compound, symmetry, system, functional, remark, result
Al2Cs2As2S, "C2/m, #12", -, TM, -, cell volume per atom 28.7 Å³/atom
ZnZr2Ge, "P4/mmm, #123", -, optB88-vdW, -, "near-Fermi-level density of states (DOS, window half-width ≈ 0.2 eV) 0.850 states/eV per atom; mean Fermi speed 3.663 10⁵ m/s"
Hf3Y4O12, "P-1, #2", "zirconium at the yttrium position (ZrY), site 2i at 0.11 0.13 0.4, in the growth that favours it most", r²SCAN with HSE06 band edges, further charges may be stable, formation energy with the Fermi level at midgap -1.09 eV
Au2HfIn, Fm-3m, (331) surface, r2SCAN, -, surface energy σ 1.05 J/m2
Co2Ni2Li3O8, "P-1, #2", -, r²SCAN+U, -, net magnetic moment μ 0.07 μ_B/atom
ZnMgBaSi2, "I-4m2, #119", -, r2SCAN, -, second-order elastic constant C11 113 GPa; second-order elastic constant C12 32.0 GPa; second-order elastic constant C13 34.4 GPa; second-order elastic constant C33 103 GPa; second-order elastic constant C44 53.6 GPa; second-order elastic constant C66 45.7 GPa
Na3TlF7, Cm, -, r2SCAN, -, average QTAIM atomic volume of Na 8.2 Å^3; average QTAIM atomic volume of Tl 14.8 Å^3; average QTAIM atomic volume of F 15.6 Å^3
HfSe3 (hafnium triselenide), -, atomically thin sheet, HSE06, -, theoretical width of the largest electronic gap close to EF 1.252 eV; theoretical E_gap (HOMO-LUMO) 1.252 eV
Y2LaTl3S6, "C2/m, #12", -, r²SCAN+rVV10, -, Bader partial charge averaged over Tl sites 0.61 e; Bader partial charge averaged over La sites 1.90 e; Bader partial charge averaged over Y sites 2.02 e; Bader partial charge averaged over S sites -1.29 e
PtCoSr3O6, "C2/c, #15", -, HSE06, -, theoretical lowest direct bandgap 4.18 eV; theoretical energy gap including spin-orbit interaction 4.00 eV
GaY5Se4, "I4/m, #87", -, r2SCAN, -, spectral reflectance R(λ) at 450 nm 31 %; spectral reflectance R(λ) at 550 nm 32 %; spectral reflectance R(λ) at 633 nm 36 %; spectral reflectance R(λ) at 650 nm 38 %
Mo2WTe4Se2, "P3m1, #156", -, HSE06, -, theoretical lowest direct bandgap 0.48 eV; theoretical energy gap including spin-orbit interaction 0.15 eV; theoretical min. direct gap (incl. SOC) 0.15 eV
Pt2Mo3Ta3, "R32, #155", -, SG4, -, "near-Fermi-level density of states (DOS, window half-width ≈ 0.4 eV) 1.003 states/eV per atom; maximum zone-centre vibrational frequency of the computational cell 276.6 1/cm"
ZnSnSb2, I-42d, "V on Sn's site, in the growth that favours it most", r²SCAN+rVV10 with HSE06 band edges, further charges may be stable, defect formation energy of the -1 charge state for EF at the valence band edge 1.50 eV; defect formation energy of the -2 charge state for EF at the valence band edge 2.35 eV
MnAl2I2Br6, C2/m, -, r²SCAN+U+rVV10, -, average QTAIM atomic volume of Mn 12.5 Å^3; average QTAIM atomic volume of Al 5.7 Å^3; average QTAIM atomic volume of I 54.4 Å^3; average QTAIM atomic volume of Br 38.7 Å^3
BaRh4Sb2O12, I4/m, -, r2SCAN, -, convex hull distance ΔE_hull 0.0 meV per atom; cohesion energy 4.78 eV/atom; mass per unit volume 6.78 g/cc; formation enthalpy with spin-orbit coupling -1.465 eV/atom
Pd3NiHf3As4, "Pm, #6", -, r2SCAN, -, plasma frequency ωp 0.96 eV; RMS Fermi velocity 2.92 ×10⁵ m/s; resistivity–mean free path product (ρλ) 165 ×10⁻¹⁶ Ω m²; plasma frequency along the direction where it is lowest 0.67 eV; ħω_p (max) 1.14 eV; figure of merit ρλ along the optimal transport axis 105 ×10⁻¹⁶ Ω m²
BiScIn, "P4/nmm, #129", -, HSE06, doubtful: it includes the strain energy of another functional's geometry, E_form -0.38 eV/atom
Al3Ru2, "I4/mmm, #139", at 7.5 GPa, BEEF-vdW, -, cell volume per atom 13.3 Å³/atom
ZnInGaSeS3, P1, -, r2SCAN, -, average QTAIM atomic volume of Zn 13.8 Å^3; average QTAIM atomic volume of In 19.2 Å^3; average QTAIM atomic volume of Ga 13.0 Å^3; average QTAIM atomic volume of Se 32.0 Å^3; average QTAIM atomic volume of S 29.1 Å^3
Ni4Ag3SrO12, "Im-3, #204", -, r²SCAN+U, -, imaginary part of the interband dielectric function at 0.5 eV 29; imaginary part of the interband dielectric function at 0.75 eV 19; imaginary part of the interband dielectric function at 1 eV 14; imaginary part of the interband dielectric function at 1.25 eV 9.7; imaginary part of the interband dielectric function at 1.5 eV 8.2; imaginary part of the interband dielectric function at 2 eV 6.6
SnGeSe4, "C2, #5", "-3% uniaxial strain along [100], other dimensions held", PBEsol, -, lowest Γ-point phonon frequency excluding acoustic modes (imaginary reported as negative) 39.64 1/cm
GaHg2CuSe4, "I-42m, #121", at 300 K, r²SCAN+rVV10, -, a-axis lattice thermal conductivity 1.2 W m-1 K-1; lattice thermal conductivity κl in the b direction 1.2 W m-1 K-1; κph ∥ c 0.63 W m-1 K-1
ScZrCoIr, F-43m, -, r2SCAN, -, theoretical energy gap including spin-orbit interaction 0.00 eV